{"formula": "NiCrSbO₆", "sg": "P4₂nm, #102", "xc": "r2SCAN+U", "CBM effective mass [m0]": 3.30}
{"formula": "Hg₃MnO₂F₆", "sg": "P3̄m1, #164", "xc": "r2SCAN+U+rVV10", "CBM effective mass [m0]": 0.94}
{"formula": "BaSrCl2F2", "sg": "P4mm", "xc": "r2SCAN", "CBM effective mass [m0]": 0.59}
{"formula": "TlBiSnS₃", "sg": "P2₁/m, #11", "xc": "r2SCAN+rVV10", "CBM effective mass [m0]": 0.23}
{"formula": "C₄H₁₂B₁₀O₄", "sg": "P1̄, #2", "xc": "r2SCAN+rVV10", "CBM effective mass [m0]": 2.10}
{"formula": "BiPaMoO₆", "sg": "P3̄1c, #163", "xc": "r2SCAN", "CBM effective mass [m0]": 6.40}
{"formula": "AcCd2BiO6", "sg": "R3", "case": "-3.6% biaxial strain in the (0001) plane", "xc": "PBEsol", "CBM effective mass [m0]": 0.26}
{"formula": "K₃BiAs₆Se₁₂", "sg": "P3̄, #147", "case": "+1% strain applied along the [11̄00] axis", "xc": "PBEsol", "CBM effective mass [m0]": 0.30}
{"formula": "tetrasulfur dinitride", "sg": "P4₂nm, #102", "xc": "r2SCAN+rVV10", "CBM effective mass [m0]": 1.60}
{"formula": "Na₅TlSn₃", "sg": "P2₁/c, #14", "xc": "r2SCAN", "CBM effective mass [m0]": 0.37}
{"formula": "LiCoC2O6", "sg": "R-3", "xc": "r2SCAN", "CBM effective mass [m0]": 3.60}
{"formula": "TcAlSi", "sg": "P4/nmm", "xc": "r2SCAN", "CBM effective mass [m0]": 0.63}
{"formula": "C₄H₈N₁₀S₈", "sg": "P1̄, #2", "xc": "rVV10", "remark": "doubtful", "CBM effective mass [m0]": 1.83}
{"formula": "SrHfP₂O₈", "sg": "C2/m, #12", "xc": "r2SCAN", "CBM effective mass [m0]": 1.63}
{"formula": "B₄P₂AsSb", "sg": "P4̄m2, #115", "xc": "LDA", "CBM effective mass [m0]": 0.30}
{"formula": "C10H12N2O6S2", "sg": "P21/c", "xc": "r2SCAN+rVV10", "CBM effective mass [m0]": 1.90}